{"compound": "Be2Si2P3Sb", "space_group": "C2", "method": "HISS+SOC", "unit cell volume [Å³]": 290.0, "number of atoms in the cell": 16, "volume per atom [Å³]": 18.13}
{"compound": "BeZn2Te3", "space_group": "Cmc21", "method": "PET-OMAD-S+D3(BJ) (machine-learned potential)", "unit-cell volume (Z = 4) [Å³]": 597.8}
{"compound": "Sn3Pb3S2Te4", "space_group": "P4mm", "method": "DFT (r2SCAN)", "unit cell volume (12 atoms) [Å³]": 378.3, "volume per atom [Å³]": 31.53}
{"compound": "InYOS2", "space_group": "P4/nmm", "method": "optB88-vdW", "cell volume V (Z = 2) [Å³]": 197.0}